GaZr4S8 [F-43m, #216] by DFT (r2SCAN) -> free-carrier plasma frequency 2.89 eV, √⟨v_F²⟩ 3.73 ×10⁵ m/s, ρ0 × λ 23.5 ×10⁻¹⁶ Ω m²